Calculated properties

When SrNiGa [P4/nmm] is calculated with DFT (r2SCAN), the unscreened Drude plasma energy is 3.85 eV, the minimum unscreened plasma energy over polarizations is 2.87 eV, the energy of the lowest plasmon mode is 11.48 eV, the plasmonic quality factor −ε1/ε2 at 633 nm is 0.27, the solar absorptance αs (opaque) is 42 % and the daylight transmittance of a 10 nm film is 39 %.
We ran DFT (r2SCAN) on Pd8Ga2B [C2/m] and found that its unscreened Drude plasma energy is 4.60 eV, its minimum unscreened plasma energy over polarizations is 4.40 eV, its plasmonic quality factor −ε1/ε2 at 633 nm is 0.28, its solar absorptance αs (opaque) is 37 %, its daylight transmittance of a 10 nm film is 26 % and its width of the hyperbolic frequency range is 0.00 eV.
We ran DFT (r2SCAN) on Pd8P [I4/mmm] and found that its unscreened Drude plasma energy is 4.77 eV, its minimum unscreened plasma energy over polarizations is 4.64 eV, its plasmonic quality factor −ε1/ε2 at 633 nm is 0.74, its solar absorptance αs (opaque) is 28 %, its daylight transmittance of a 10 nm film is 22 % and its width of the hyperbolic frequency range is 0.00 eV.
We ran r²SCAN+rVV10 on Y4Cu3Bi8 [P-4m2, no. 115] and found that its unscreened Drude plasma energy is 4.52 eV, its minimum unscreened plasma energy over polarizations is 1.85 eV, its energy of the lowest plasmon mode is 14.24 eV, its solar absorptance αs (opaque) is 41 %, its daylight transmittance of a 10 nm film is 24 % and its width of the hyperbolic frequency range is 0.00 eV.
We ran DFT (r2SCAN) on Mg3RhGa [Cmcm, no. 63] and found that its unscreened Drude plasma energy is 4.25 eV, its minimum unscreened plasma energy over polarizations is 3.08 eV, its energy of the lowest plasmon mode is 13.23 eV, its plasmonic quality factor −ε1/ε2 at 633 nm is 0.32, its solar absorptance αs (opaque) is 39 % and its daylight transmittance of a 10 nm film is 25 %.
We ran DFT (r2SCAN) on Sr2AgGe [Fm-3m, no. 225] and found that its unscreened Drude plasma energy is 3.70 eV, its energy of the lowest plasmon mode is 7.85 eV, its solar absorptance αs (opaque) is 50 %, its daylight transmittance of a 10 nm film is 29 % and its mean imaginary dielectric constant ε₂ due to interband transitions at wavelengths of 800 to 2500 nm is 14.
We ran DFT (r2SCAN) on Y2Ru5AlSi2 [P4/mbm, no. 127] and found that its unscreened Drude plasma energy is 3.36 eV, its minimum unscreened plasma energy over polarizations is 2.48 eV, its energy of the lowest plasmon mode is 19.40 eV, its solar absorptance αs (opaque) is 51 %, its daylight transmittance of a 10 nm film is 30 % and its width of the hyperbolic frequency range is 0.00 eV.
When RhRuTe6 [P-1, no. 2] is calculated with r²SCAN+rVV10, the unscreened Drude plasma energy is 2.65 eV, the minimum unscreened plasma energy over polarizations is 2.26 eV, the energy of the lowest plasmon mode is 18.90 eV, the solar absorptance αs (opaque) is 47 %, the daylight transmittance of a 10 nm film is 17 % and the width of the hyperbolic frequency range is 0.00 eV.
We ran DFT (r2SCAN) on SrAu3Ga3 [Pmmn, no. 59] and found that its unscreened Drude plasma energy is 4.90 eV, its minimum unscreened plasma energy over polarizations is 4.47 eV, its energy of the lowest plasmon mode is 12.92 eV, its plasmonic quality factor −ε1/ε2 at 633 nm is 0.79, its solar absorptance αs (opaque) is 31 % and its daylight transmittance of a 10 nm film is 29 %.
We ran DFT (r2SCAN) on AgAuF [P3m1, no. 156] and found that its unscreened Drude plasma energy is 4.65 eV, its minimum unscreened plasma energy over polarizations is 2.27 eV, its interband absorption edge is 1.44 eV, its solar absorptance αs (opaque) is 55 %, its daylight transmittance of a 10 nm film is 54 % and its width of the hyperbolic frequency range is 0.66 eV.
When TiNiRhSn [I-4m2, no. 119] is calculated with DFT (r2SCAN), the unscreened Drude plasma energy is 1.57 eV, the minimum unscreened plasma energy over polarizations is 1.18 eV, the energy of the lowest plasmon mode is 16.89 eV, the solar absorptance αs (opaque) is 46 %, the daylight transmittance of a 10 nm film is 20 % and the width of the hyperbolic frequency range is 0.00 eV.
When La2YP2 [P4/mbm, no. 127] is calculated with r²SCAN+rVV10, the unscreened Drude plasma energy is 2.79 eV, the minimum unscreened plasma energy over polarizations is 2.51 eV, the energy of the lowest plasmon mode is 14.68 eV, the solar absorptance αs (opaque) is 59 %, the daylight transmittance of a 10 nm film is 42 % and the width of the hyperbolic frequency range is 0.00 eV.